Calculated properties

formula  space group  system  functional  remark  result
SrYAl4  F-43m, #216  +1% biaxial strain in the (110) plane, other dimensions held  r²SCAN  -  DOS near E_F (about ±0.2 eV) 0.544 states/eV per atom; strain energy per atom 2.213 meV per atom; mean in-plane normal stress in the tension-positive convention 1.573 GPa
ZnYSn2  P4/mmm, #123  -  MACE-MPA-0 (machine-learned potential)  -  lowest optical phonon frequency at Γ (imaginary shown as negative) 71.14 1/cm
Ca3La2Pd4  P21/c, #14  -  r²SCAN  -  mean atomic volume 25 Å^3/atom
monolayer HfSe2 on Mg(0001)  -  -  r2SCAN+rVV10 with HSE06 band edges  this method failed a lab check: a barrier's change between two contacts, against spectra  electron Schottky barrier 0.200 eV; hole Schottky barrier 0.936 eV
EuMoO4F  P21/c, #14  -  r²SCAN  -  300 K effective density of valence-band states N_V 8.8e+20 cm⁻³; ΔE to next VB (same spin) 0.00 eV; magnitude of the VBM offset between spin channels 0.23 eV
Fm-3m Pt(110) on P-4m2 InGaP2(100) [zincblende (110)]  -  -  r2SCAN+rVV10  this method failed a lab check: work of separation  work of separation W_sep 3.49 J/m^2
CaCd2Zn2Te5  R3m, #160  -  PBEsol  without LO-TO splitting  highest phonon wavenumber at q = 0 (without LO–TO splitting) 230 1/cm
AgNiAlF6  P-31c  at 300 K  r2SCAN+U  -  phonon thermal conductivity 2.2 W/(m K); isotopically pure κ_ph 2.2 W/(m K); lattice thermal conductivity including grain-boundary scattering (100 nm grains) 2.0 W/(m K); lattice thermal diffusivity (D_lat) 0.85 mm²/s; C_V 2.59 MJ/(m³ K); anharmonic phonon line width in % of frequency (heat-capacity-weighted average) 2.7